Compound & Space group & Functional & Result \\
\hline
luzonite-type Ga$_3$InN$_4$ & - & WC & unit cell volume 98.88 Å³; number of formula units Z 1; volume per atom 12.36 Å³ \\
monoclinic Ga$_2$Si$_2$O$_7$ & C2/m & rev-vdW-DF2 & unit cell volume (22 atoms) 232.7 Å³; volume per atom 10.58 Å³ \\
orthorhombic TiMoGeSi$_3$ & Amm2 & PET-OMat-S (machine-learned potential) & unit cell volume 171.4 Å³; number of atoms in the cell 12 \\
LuSc3Hf2C4 & C2 & DFT-r2SCAN & unit cell volume 313.8 Å³; number of formula units Z 2 \\
monoclinic Ga$_2$Ti$_2$O$_7$ & C2/c & DFT-r2SCAN & unit cell volume (44 atoms) 543.8 Å³ \\
monoclinic Ti$_2$Mo$_4$Sn$_3$C$_3$ & C2/c & DFT-r2SCAN & unit cell volume 708.5 Å³; number of formula units Z 4; volume per atom 14.76 Å³ \\
tetragonal La$_2$SiO & P4/nmm & DFT-r2SCAN & unit cell volume 196.2 Å³; number of atoms in the cell 8 \\
tetragonal CaWSe$_4$ & I4$_1$/a & DFT-r2SCAN & unit cell volume 677.2 Å³; number of formula units Z 4 \\
Ba3YInSb4 & P63/mmc & DFT-r2SCAN & unit cell volume (18 atoms) 675.7 Å³ \\
monoclinic CuBS$_2$ & P2$_1$ & PET-OMAD-S (machine-learned potential) & unit cell volume 120.9 Å³; number of atoms in the cell 8 \\
triclinic In$_3$SbSe$_6$ & P$\bar{1}$ & r2SCAN+rVV10 & unit cell volume (20 atoms) 573.0 Å³ \\
TlYS2 & R-3m & DFT-HSE06 & unit cell volume (hexagonal axes) 315.2 Å³; number of atoms in the cell 12 \\
rhombohedral Au$_5$Sn & R32 & DFT (LDA) & unit cell volume (hexagonal axes, Z = 3) 317.4 Å³ \\
monoclinic PtRu$_3$GeSi$_3$ & Pm & DFT-PBE & unit cell volume (8 atoms) 115.7 Å³ \\
hexagonal Pt$_2$Si & P6$_3$/mmc & DFT-PBEsol & unit cell volume 87.62 Å³; number of formula units Z 2; volume per atom 14.60 Å³ \\
monoclinic AgAl$_2$S$_3$I & Cm & MACE-MPA-0+D3(BJ) (machine-learned potential) & unit cell volume 337.2 Å³; number of atoms in the cell 14 \\
orthorhombic InGaPSb & Pmm2 & WC & unit cell volume 109.1 Å³; number of formula units Z 1 \\
K3NaFe2O8 & P-3m1 & r2SCAN+U & unit cell volume 215.7 Å³; number of atoms in the cell 14 \\
tetragonal RbNb$_{16}$Si$_4$Te$_{16}$ & P4/m & r2SCAN+rVV10 & unit cell volume 1047 Å³; number of atoms in the cell 37 \\
hexagonal MoGe$_2$ & P6$_2$22 & DFT-r2SCAN & unit cell volume (Z = 3) 135.3 Å³; volume per atom 15.03 Å³ \\
monoclinic TmWN$_3$ & C2/c & DFT-r2SCAN & unit cell volume (Z = 8) 594.8 Å³ \\
V4FeS4 & I4/m & PET-OMat-S (machine-learned potential) & unit cell volume (Z = 2) 251.7 Å³ \\
cubic Hf$_4$S & Pm$\bar{3}$m & SCAN+rVV10 & unit cell volume 106.1 Å³; number of atoms in the cell 5 \\
Ga3YN4 & P-43m & PET-OMat-S (machine-learned potential) & unit cell volume (Z = 1) 106.7 Å³ \\
hexagonal PdZn$_2$Al & P6$_3$/mmc & OFR2 & unit cell volume (Z = 2) 120.8 Å³ \\
GaSnO2 & C2/m & r2SCAN+rVV10 & unit cell volume 2392 Å³; number of atoms in the cell 160; volume per atom 14.95 Å³ \\
cubic Fe$_2$TaGe & Fm$\bar{3}$m & SevenNet-0 (machine-learned potential) & unit cell volume 207.6 Å³; number of formula units Z 4 \\
trigonal K$_2$Na$_4$Sr$_{12}$O$_{15}$ & P$\bar{3}$m1 & r2SCAN+rVV10 & unit cell volume 555.1 Å³; number of formula units Z 1 \\
SrHfO3 & R-3 & TPSSh & unit cell volume (hexagonal axes) 444.3 Å³; number of formula units Z 6 \\
tetragonal AgGaTe$_2$ & I$\bar{4}$2d & LAK & unit cell volume 526.2 Å³; number of atoms in the cell 16 \\
trigonal RbNaPbF$_6$ & P312 & DFT-r2SCAN & unit cell volume 176.0 Å³; number of formula units Z 1 \\
La2PdCoSi4 & Amm2 & DFT-PBEsol & unit cell volume 293.7 Å³; number of formula units Z 2 \\